DFT results

Calculations on Pd5PtBi2 in Pbam with DFT-r2SCAN yield a CIELAB lightness L* of 85, a CIELAB red-green coordinate a* of 0.00, a CIE b* of 3 and a CIELAB chroma C* of 3.
With DFT-r2SCAN, we obtain for ScTi3Ir4 in P4/mmm a ρλ product along the least favorable axis of 16.3 ×10⁻¹⁶ Ω m².
With DFT-r2SCAN, we obtain for Ca2SiS4 in P21 a cell volume per atom of 22 Å3/atom.
Calculations on electrons as charge carriers in CaPo in Fm-3m with HSE06 with spin–orbit coupling yield a thermopower S with 1e+18 carriers/cm³ at room temperature of -477 uV/K, a thermopower S with 1e+19 carriers/cm³ at room temperature of -281 uV/K, a thermopower S with 1e+20 carriers/cm³ at room temperature of -110 uV/K and a thermopower S with 1e+21 carriers/cm³ at room temperature of -28 uV/K.
Calculations on monolayer SnS stacked on monolayer ZrNCl with r²SCAN+rVV10 with HSE06 band edges (remark: unreliable, as it has next to no gap) yield a CBO (SnS − ZrNCl) of 1.58 eV.
With DFT-r2SCAN, we obtain for BaIrAl in Pnma a Fermi-level density of states g(EF) in the presence of SOC of 0.50 per eV per atom.
With DFT-HSE06, we obtain for Mg3Ge2Se2 in R-3m a computed electronic band gap of 0.2 eV.
Calculations on MgInF5 in Immm with MS0 yield a computed Eg (direct) of 4.850 eV.
Calculations on Pt6SnSb in P4/mmm with DFT-r2SCAN yield a Pt 5d partial density of states at the Fermi level per eV per Pt atom of 0.33, a Sn 5s partial density of states at the Fermi level per eV per Sn atom of 0.037, a Sn 5p partial density of states at the Fermi level per eV per Sn atom of 0.22, a Sb 5s partial density of states at the Fermi level per eV per Sb atom of 0.071 and a Sb 5p partial density of states at the Fermi level per eV per Sb atom of 0.54.
Calculations on LaRhZn11 in C2/m with DFT-r2SCAN yield a ρλ product along the least favorable axis of 21.5 ×10⁻¹⁶ Ω m².
With DFT-r2SCAN, we obtain for Ag5Sn3 in Cmcm an interband part of Im ε(ω) at a photon energy of 0.5 eV of 150, an interband part of Im ε(ω) at a photon energy of 0.75 eV of 96, an interband part of Im ε(ω) at a photon energy of 1 eV of 56, an interband part of Im ε(ω) at a photon energy of 1.25 eV of 37, an interband part of Im ε(ω) at a photon energy of 1.5 eV of 31 and an interband part of Im ε(ω) at a photon energy of 2 eV of 21.
Calculations on C5H3ClN2O2 in P21/c with r²SCAN+rVV10 yield a per-atom electron population of the occupied N(2p) states of 2.6, a centre of gravity of the occupied N 2p states with respect to the top of the valence band of -4.69 eV, a per-atom electron population of the occupied Cl(3p) states of 5.0 and a centre of gravity of the occupied Cl 3p states with respect to the top of the valence band of -2.55 eV.